{"compound": "amorphous SiO2/largely crystalline HfO2 with an oxide layer whose cations are 50% Ga and 50% Sn", "method": "r²SCAN with HSE06's opening", "remark": "a learned potential made the glass", "computed slab Eg [eV]": 3.916}
{"compound": "amorphous SiO2/largely crystalline HfO2 with an oxide layer of 75% P and 25% Ga", "method": "r²SCAN with HSE06's opening", "remark": "a learned potential made the glass", "computed slab Eg [eV]": 4.871}